{"formula": "SrSe2", "sg": "I4/mcm", "case": "electrons", "xc": "HSE06 with spin–orbit coupling", "highest power factor over relaxation time (with a coefficient of at least 100 microvolt per K, 300 K) [×10¹⁰ W/(m K² s)]": 25}
{"formula": "Sr4PtTi3O12", "sg": "P4/m", "case": "electrons", "xc": "r2SCAN with spin–orbit coupling", "highest power factor over relaxation time (with a coefficient of at least 100 microvolt per K, 300 K) [×10¹⁰ W/(m K² s)]": 7.2, "highest power factor over relaxation time (with a coefficient of at least 100 microvolt per K, 600 K) [×10¹⁰ W/(m K² s)]": 15}
{"formula": "arsenopyrite-type RuSbTe", "sg": "P21/c", "case": "holes", "xc": "r2SCAN with spin–orbit coupling", "remark": "The undoped crystal's own electrons and holes change the coefficient by 10 μV/K or more up to 10¹⁸ per cm³ at 600 K and up to 10¹⁹ at 900 K, and the second set's often at heavier doping and lower temperature too. Those values hang on the gap, and on giving electrons and holes the same relaxation time. r2SCAN usually makes a gap too narrow. HSE06 gives these bands a gap of 1.05 eV", "highest power factor over relaxation time (300 K) [×10¹⁰ W/(m K² s)]": 8.2, "highest power factor over relaxation time (600 K) [×10¹⁰ W/(m K² s)]": 26, "highest power factor over relaxation time (900 K) [×10¹⁰ W/(m K² s)]": 40}
{"formula": "monoclinic calcium hafnium tin oxide (Ca2HfSnO6)", "sg": "P2_1/c", "case": "conduction-band electrons", "xc": "HSE06 with spin–orbit coupling", "highest power factor over relaxation time (with a coefficient of at least 100 microvolt per K, 300 K) [×10¹⁰ W/(m K² s)]": 7.3}
{"formula": "tetragonal platinum aluminum tantalum oxide (PtAlTaO6)", "sg": "P4_2nm", "case": "conduction-band electrons", "xc": "HSE06 with spin–orbit coupling", "highest power factor over relaxation time (300 K) [×10¹⁰ W/(m K² s)]": 16, "highest power factor over relaxation time (600 K) [×10¹⁰ W/(m K² s)]": 40, "highest power factor over relaxation time (900 K) [×10¹⁰ W/(m K² s)]": 59}
{"formula": "Ba2LaTaO6", "sg": "C2/m", "case": "holes", "xc": "r2SCAN with spin–orbit coupling", "highest power factor over relaxation time (300 K) [×10¹⁰ W/(m K² s)]": 25, "highest power factor over relaxation time (600 K) [×10¹⁰ W/(m K² s)]": 38, "highest power factor over relaxation time (900 K) [×10¹⁰ W/(m K² s)]": 44}
{"formula": "Ag2In2SiS6", "sg": "Cc", "case": "holes", "xc": "HSE06 with spin–orbit coupling", "highest power factor over relaxation time (with a coefficient of at least 100 microvolt per K, 300 K) [×10¹⁰ W/(m K² s)]": 6.1}
{"formula": "Cs2Al2O(PO4)2", "sg": "P-1", "case": "electrons", "xc": "r2SCAN with spin–orbit coupling", "highest power factor over relaxation time (300 K) [×10¹⁰ W/(m K² s)]": 2.8, "highest power factor over relaxation time (600 K) [×10¹⁰ W/(m K² s)]": 7.9, "highest power factor over relaxation time (900 K) [×10¹⁰ W/(m K² s)]": 14}
{"formula": "monoclinic magnesium mercury telluride (Mg2HgTe3)", "sg": "Cc", "case": "conduction-band electrons", "xc": "r2SCAN with spin–orbit coupling", "highest power factor over relaxation time (with a coefficient of at least 100 microvolt per K, 300 K) [×10¹⁰ W/(m K² s)]": 1.6, "highest power factor over relaxation time (with a coefficient of at least 100 microvolt per K, 600 K) [×10¹⁰ W/(m K² s)]": 5.6}
{"formula": "Cd2Sn2SbP3", "sg": "C2", "case": "holes", "xc": "HSE06 with spin–orbit coupling", "highest power factor over relaxation time (with a coefficient of at least 100 microvolt per K, 300 K) [×10¹⁰ W/(m K² s)]": 6.8, "highest power factor over relaxation time (with a coefficient of at least 100 microvolt per K, 600 K) [×10¹⁰ W/(m K² s)]": 29}
{"formula": "kieserite-type MgSeO4·H2O", "sg": "C2/c", "case": "conduction-band electrons", "xc": "HSE06 with spin–orbit coupling", "highest power factor over relaxation time (300 K) [×10¹⁰ W/(m K² s)]": 3.0, "highest power factor over relaxation time (600 K) [×10¹⁰ W/(m K² s)]": 8.2, "highest power factor over relaxation time (900 K) [×10¹⁰ W/(m K² s)]": 15}
{"formula": "monoclinic barium copper hafnium selenide (Ba2Cu2HfSe5)", "sg": "C2/m", "case": "p-type carriers", "xc": "r2SCAN with spin–orbit coupling", "remark": "The undoped crystal's own electrons and holes change the coefficient by 10 μV/K or more up to 10¹⁸ per cm³ at 300 K, up to 10¹⁹ at 600 K and up to 10²⁰ at 900 K, and the second set's often at heavier doping and lower temperature too. Those values, of which some even have their sign reversed, hang on the gap, and on giving electrons and holes the same relaxation time. r2SCAN usually makes a gap too narrow. HSE06 gives these bands a gap of 0.67 eV", "highest power factor over relaxation time (300 K) [×10¹⁰ W/(m K² s)]": 6.1, "highest power factor over relaxation time (600 K) [×10¹⁰ W/(m K² s)]": 18, "highest power factor over relaxation time (900 K) [×10¹⁰ W/(m K² s)]": 30}